r²SCAN run on titanium monosilicide (space group P4/mmm, tetragonal) finished: unit-cell volume (Z = 1) = 28.65 Å³, volume per atom = 14.32 Å³
PBEsol run on SrAg2GeS4 (space group Pmn21, orthorhombic) finished: unit cell volume (Z = 2) = 376.1 Å³
r²SCAN run on TeSe2 (space group P-1, triclinic) finished: conventional cell volume (9 atoms) = 272.4 Å³
r²SCAN run on In7P6As (space group R3m, rhombohedral) finished: cell volume (hexagonal axes) = 1098 Å³, number of formula units Z = 3
PBE+U run on Ba4CoO5 (space group P4/nmm, tetragonal) finished: unit-cell volume = 385.0 Å³, number of atoms in the cell = 20
PBEsol run on FeCo3Au3 (space group Cm, monoclinic) finished: unit cell volume (Z = 2) = 190.0 Å³
PET-OMAD-S+D3(BJ) (machine-learned potential) run on W2SeSTe2 (space group P1) finished: unit cell volume = 249.1 Å³, number of formula units Z = 2, volume per atom = 20.76 Å³
r²SCAN run on KBa3Nd2Zn12 (space group Imm2) finished: cell volume V = 897.5 Å³, number of atoms in the cell = 36
r²SCAN run on SrGe2P2 (space group P42mc) finished: cell volume = 472.0 Å³, number of atoms in the cell = 20
PET-OMat-S (machine-learned potential) run on TaMnIr2 (space group I-4m2, tetragonal) (remark: not the ground state) finished: unit-cell volume (Z = 2) = 119.0 Å³, volume per atom = 14.88 Å³
PET-OMat-S (machine-learned potential) run on MgCd5Te5Se (space group Cm, monoclinic) finished: unit cell volume = 835.6 Å³, number of atoms in the cell = 24
r²SCAN run on boron nitride (space group P63/mmc, hexagonal) finished: cell volume (4 atoms) = 37.28 Å³
PBEsol run on Zn2PBr (space group P3m1) finished: volume of the unit cell (Z = 1) = 93.06 Å³
r²SCAN+U run on LiCo2O3 (space group C2/m) finished: cell volume = 207.1 Å³, number of formula units Z = 4, volume per atom = 8.630 Å³
PET-MAD-S 1.6 (machine-learned potential) run on Ga2PAs (space group C2, monoclinic) finished: conventional cell volume (24 atoms) = 515.7 Å³
rVV10 run on P4SeS (space group P-1, triclinic) finished: conventional cell volume (12 atoms) = 281.2 Å³
r²SCAN run on PbCu2GeS4 (space group I-42m, tetragonal) finished: unit cell volume (Z = 2) = 335.5 Å³
rigid-ion Morse (force field) run on BaSr2Co3O6 (space group C2) (remark: doubtful: it relaxed to a cell whose proportions differ from the given one's by over 8%) finished: cell volume = 385.5 Å³, number of formula units Z = 2
r²SCAN run on TlCu4Se3 (space group P4/mmm, tetragonal) finished: cell volume = 155.3 Å³, number of formula units Z = 1, volume per atom = 19.41 Å³
r²SCAN run on CsCa3O (space group P4/nmm, tetragonal) finished: unit cell volume (10 atoms) = 445.3 Å³
HISS+SOC run on CdTa3B8 (space group P6/mmm) (remark: doubtful: the cell isn't fully relaxed) finished: cell volume V = 116.7 Å³, number of atoms in the cell = 12
r²SCAN run on La2ZnIn (space group Fm-3m, cubic) finished: volume of the conventional unit cell (Z = 4) = 467.7 Å³
LDA run on GeCrTe3 (space group R-3, rhombohedral) finished: conventional cell volume (hexagonal axes) = 797.7 Å³, number of formula units Z = 6
r²SCAN+U run on CoCrZrO5 (space group P21/c, monoclinic) finished: unit-cell volume = 329.9 Å³, number of formula units Z = 4, volume per atom = 10.31 Å³
r²SCAN run on Ti2MoC2 (space group P-6m2, hexagonal) finished: cell volume (Z = 2) = 121.7 Å³, volume per atom = 12.17 Å³
r²SCAN+U run on K2FeF5 (space group Pnma, orthorhombic) finished: cell volume V (Z = 4) = 477.8 Å³
r²SCAN run on LuScAl2O6 (space group Pmc21, orthorhombic) finished: unit cell volume (Z = 2) = 192.2 Å³
HSE06 run on SrBiRuO6 (space group P312, trigonal) finished: unit cell volume = 133.7 Å³, number of formula units Z = 1
BEEF-vdW run on Ti6PdSn2 (space group P-62m, hexagonal) finished: volume of the conventional unit cell = 164.8 Å³, number of atoms in the cell = 9
PET-MAD-S 1.6 (machine-learned potential) run on barium fluorozirconate (space group Fm-3m, cubic) finished: unit cell volume = 790.0 Å³, number of atoms in the cell = 32
rVV10 run on Ga4S3Te3 (space group C2/m) finished: cell volume V = 498.2 Å³, number of formula units Z = 2, volume per atom = 24.91 Å³
r²SCAN run on Y3S4 (space group Pm-3m, cubic) finished: unit cell volume (7 atoms) = 165.1 Å³, volume per atom = 23.58 Å³